CHGNet 0.3.0 (machine-learned potential) run on BaSc2FeO6 (space group No. 148) finished: unit cell volume (hexagonal axes) = 429.5 Å³, number of formula units Z = 3
PET-MAD-S 1.6 (machine-learned potential) run on In2Al4N5P (space group No. 156) finished: unit cell volume (Z = 1) = 161.1 Å³
HSE06 run on KCrBr3 (space group Pnma) finished: volume of the conventional unit cell (Z = 4) = 605.8 Å³, volume per atom = 30.29 Å³
BLYP run on rock-salt sodium fluoride finished: volume of the conventional unit cell = 104.7 Å³, number of formula units Z = 4
r2SCAN run on Ca5Ir3O12 (space group No. 189) finished: conventional cell volume = 244.8 Å³, number of atoms in the cell = 20
r2SCAN run on chalcopyrite silver aluminum selenide finished: cell volume V (16 atoms) = 393.3 Å³
r2SCAN+rVV10 run on Sr3GeO (space group No. 74) finished: conventional cell volume = 507.4 Å³, number of formula units Z = 4, volume per atom = 25.37 Å³
HSEsol run on zinc-blende beryllium telluride finished: unit cell volume = 175.4 Å³, number of atoms in the cell = 8
PBEsol run on NbPt2 (space group No. 227) finished: unit cell volume = 389.9 Å³, number of formula units Z = 8
rev-vdW-DF2 run on nickel phosphorus trisulfide (space group No. 12) finished: unit cell volume = 362.0 Å³, number of atoms in the cell = 20, volume per atom = 18.10 Å³
PBE run on SnGeTe2 (space group No. 166) finished: unit cell volume (hexagonal axes) = 357.1 Å³, number of atoms in the cell = 12, volume per atom = 29.76 Å³
PBEsol run on KMnF6 (space group No. 166) finished: conventional cell volume (hexagonal axes) = 333.9 Å³, number of atoms in the cell = 24